La6CuIn2 (P-62m) by r²SCAN -> total spin moment 0.00 μB per formula unit
V3NbFe2 (P4/mmm) by GGA-PBEsol (remark: another spin order may be lower) -> total spin moment 1.17 μB per formula unit